DFT results

| Compound | Symmetry | Functional | Remark | Total magnetic moment [μB/formula unit] |
|---|---|---|---|---|
| Sn₄Mn | #69 | r2SCAN | - | 0.00 |
| CaPtO3 | Cmcm | r2SCAN | - | 0.00 |
| WN₂H | #156 | r2SCAN | - | 0.00 |
| HgAg₂O₂ | #96 | r2SCAN+rVV10 | - | 0.00 |
| Ni₂FeMn | #47 | WC | not the ground state | 4.80 |
| BaMg4GeSb2 | P4/mmm | HSEsol | - | 0.00 |
| BeLiAs | #129 | rev-vdW-DF2 | - | 0.00 |
| BiHgF5 | P3m1 | HSE06 | - | 0.00 |
| Nb₆Mg₃O₁₁ | #164 | r2SCAN | - | 0.00 |
| CuNi | #59 | r2SCAN | other calculations of this phase find no net moment | 0.54 |
| SrZrO3 | Imma | HSE06 | - | 0.00 |
| TiFe₃TlO₇ | #149 | r2SCAN+U | - | 0.00 |
| SnCu₂S₃ | #9 | r2SCAN+rVV10 | - | 0.00 |
| BaGe₂O₅ | #64 | HSE06 | - | 0.00 |
| GaCaC₃ | #194 | r2SCAN | - | 0.00 |
| Al₈Os₃MoPa₂ | #63 | r2SCAN | - | 0.00 |
| Sc₃O₄ | #2 | r2SCAN | the magnetic order is undecided | 0.00 |
| Na5Ca4(AsO4)4F | I-4 | r2SCAN | - | 0.00 |
| ZnCo₂ | #139 | r2SCAN | - | 3.56 |
| Ir₄Ni₂Sr₂CsGe₂Si₂As₂ | #139 | r2SCAN | - | 0.00 |
| Mo₂AgO₆ | #59 | r2SCAN | - | 0.00 |
| YF₃ | #165 | r2SCAN0 | - | 0.00 |
| D03 Fe3Ga | Fm-3m | revTPSS | - | 6.17 |
| MgZnSn2O6 | R3 | r2SCAN | - | 0.00 |
| Ru₃Zr₃As₂P | #189 | r2SCAN | - | 0.00 |
| TaLaCaO₄F₂ | #15 | r2SCAN | - | 0.00 |
| Pd₂Sm₃Ge₃ | #63 | r2SCAN | 4f moments left out | 0.00 |
| MoOsB | Pnma | r2SCAN | - | 0.00 |
| SnVS₄ | #65 | r2SCAN | another spin order may be lower | 1.06 |
| Ni2In-type GaPtMn | - | BEEF-vdW | in its own antiferromagnetic order | 0.00 |
| Au₂Pd₇Y₃ | #123 | r2SCAN+rVV10 | - | 0.00 |
| InBr | #221 | r2SCAN+rVV10 | - | 0.00 |